{"formula": "B1 Ga7 N8", "sg": "#8", "case": "vacancy on the Ga sublattice (VGa), crystallographic site 4b, atomic coordinates (0.34, 0.24, 0.17)", "xc": "HSE06", "transition level above valence band (-2/-3) [eV]": 2.21, "transition level below conduction band (-2/-3) [eV]": 1.22}
{"formula": "B1 magnesia", "case": "Ti atom occupying a Mg lattice site adjacent to a Ga atom occupying a Mg lattice site (TiMg–GaMg)", "xc": "PBE0", "transition level above valence band (+3/+2) [eV]": 2.99, "transition level above valence band (+2/+1) [eV]": 4.93, "transition level above valence band (+1/-1) [eV]": 5.95}
{"formula": "Nb2 O13 Se4", "sg": "#7", "case": "Mo atom occupying a Nb lattice site (MoNb), on the 2a site, fractional coordinates 0, 0.0, 0", "xc": "HSE06", "transition level above valence band (+1/0) [eV]": 1.78, "transition level below conduction band (+1/0) [eV]": 1.93, "transition level above valence band (0/-1) [eV]": 2.90, "transition level below conduction band (0/-1) [eV]": 0.81, "transition level above valence band (-1/-2) [eV]": 3.08, "transition level below conduction band (-1/-2) [eV]": 0.63}
{"formula": "P2 Sr1", "sg": "#14", "case": "Ge atom occupying a P lattice site (GeP), atomic position 4e: 0.43, 0.6, 0.28", "xc": "r2SCAN with HSE06 band edges", "transition level above valence band (+1/0) [eV]": 0.29, "transition level below conduction band (+1/0) [eV]": 1.16, "transition level above valence band (0/-1) [eV]": 0.75, "transition level below conduction band (0/-1) [eV]": 0.70}
{"formula": "Cd4 S3 Se1", "sg": "#31", "case": "S-on-Cd antisite defect (SCd), on the 2a site, fractional coordinates 0, 0.82, 0.48", "xc": "r2SCAN+rVV10 with HSE06 band edges", "transition level above valence band (-1/-2) [eV]": 1.78, "transition level below conduction band (-1/-2) [eV]": 0.26}
{"formula": "Ba3 C1 F7 O3 Sc1", "sg": "#63", "case": "F-on-O antisite defect (FO), Wyckoff site 8g, x = 0.1, y = 0.59, z = 0.25", "xc": "r2SCAN with HSE06 band edges", "remark": "further charges may be stable", "transition level above valence band (+1/-1) [eV]": 3.88, "transition level below conduction band (+1/-1) [eV]": 3.27}
{"formula": "YVO4", "sg": "Cmcm", "case": "interstitial H", "xc": "DD-RSH-CAM", "transition level above valence band (+1/0) [eV]": 3.30, "transition level below conduction band (+1/0) [eV]": 3.50}
{"formula": "Rb2PtCl6", "sg": "Fm-3m", "case": "S on Cl's site", "xc": "HSE06", "transition level above valence band (+1/0) [eV]": 0.88, "transition level below conduction band (+1/0) [eV]": 2.28, "transition level above valence band (0/-1) [eV]": 2.99, "transition level below conduction band (0/-1) [eV]": 0.17}
{"formula": "Al1 B3 Ba3 O9", "sg": "#148", "case": "vacancy on the Ba sublattice (VBa)", "xc": "r2SCAN with HSE06 band edges", "transition level above valence band (-1/-2) [eV]": 1.90, "transition level below conduction band (-1/-2) [eV]": 4.44}
{"formula": "baddeleyite (zirconium oxide)", "case": "Al atom occupying a Zr lattice site adjacent to an Al atom occupying a Zr lattice site (AlZr–AlZr)", "xc": "HSE06", "remark": "the host may rearrange around Al_Zr–Al_Zr(+1); a lower state of Al_Zr–Al_Zr(+1) may be missing", "transition level above valence band (+1/0) [eV]": 1.05, "transition level below conduction band (+1/0) [eV]": 4.16}
{"formula": "tungstenite (tungsten disulphide)", "sg": "#194", "case": "Zn atom occupying a W lattice site (ZnW)", "xc": "HSE06", "remark": "further charges may be stable", "transition level above valence band (0/-1) [eV]": 0.29, "transition level below conduction band (0/-1) [eV]": 1.30, "transition level above valence band (-1/-2) [eV]": 1.14, "transition level below conduction band (-1/-2) [eV]": 0.45}
{"formula": "AgAlTeSe", "sg": "I212121", "case": "Si on Al's site", "xc": "HSE06", "transition level above valence band (+1/-1) [eV]": 1.80, "transition level below conduction band (+1/-1) [eV]": 0.27}